PtZr6Cl15 (space group Im-3m, #229) by r2SCAN+rVV10 -> net spin magnetisation including spin-orbit coupling 0.90 μB per formula unit
CaPt2AuB (space group P4/nmm, #129) by r²SCAN -> E_f -0.6 eV/atom
Y6SbTe5 (space group C2/m) by r2SCAN+rVV10 -> centroid of the occupied Te 5s PDOS (E_F = 0) -12.95 eV, per-atom electron population of the occupied Te(5p) states 4.5, centroid of the occupied Te 5p PDOS (E_F = 0) -4.64 eV
CrNbO5 (space group P-1, #2) by r2SCAN+U+rVV10 -> crystallographic density D_x 4.97 g/cm³, energy relative to the most stable decomposition products 106 meV/atom
Np2AsH2Se (space group P-3m1) by r²SCAN -> DOS at the Fermi level 0.62 per eV per atom
C4H6Te2 (space group Fdd2, #43) by TM (remark: doubtful) -> directional harmonic mean hole mass ⟨1/m_h*⟩⁻¹ 2.909 m_e
α-BaZn2As2 (space group Pnma, #62), (101) surface by r²SCAN (remark: may be polar) -> specific surface energy 0.7 J/m^2
EuReH9 (space group P63/mmc) by r2SCAN + spin-orbit coupling -> orbital moment of Re for c-axis magnetisation -0.004 μB, orbital contribution to the Re magnetic moment with spins oriented along the a axis -0.004 μB
SrBa3S4 (space group Cmmm, #65) by MACE-MPA-0 (machine-learned potential) -> E_f -2.1 eV/atom
Tm3Sb (space group P4_2/n, #86) by r2SCAN+rVV10 -> per-atom electron population of the occupied Tm(5d) states 2.1, centroid of the occupied Tm 5d PDOS (E_F = 0) -1.53 eV, per-atom electron population of the occupied Sb(5s) states 1.4, centroid of the occupied Sb 5s PDOS (E_F = 0) -10.13 eV, per-atom electron population of the occupied Sb(5p) states 3.7, centroid of the occupied Sb 5p PDOS (E_F = 0) -3.46 eV
InZr4N3 (space group P6_3/mmc, #194) by r2SCAN, with independent particles -> film extinction coefficient at 365 nm 2.12, refractive index n of the film at 365 nm 1.61
hexagonal Ti3Al(0001) on an orthorhombic LaYO3(110) substrate by r2SCAN+rVV10 (remark: this method failed a lab check: work of separation) -> work of separation 2.09 J/m^2
AgVI4 (space group C2/m, #12) by HSE -> size of the largest magnetic moment inside any vanadium atomic sphere 2.08 μB
Na3UGe2Se6 (space group C2/m) by HSE -> theoretical band gap E_g 1.5 eV
C13H12N4O4 (space group P2_1, #4) by HSE -> theoretical band gap E_g 3.0 eV
MnP-type NiSi by r²SCAN -> E_f -0.5 eV/atom; vs expt.: formation enthalpy -20.5 kcal/mol (298 K, listed as formation energy)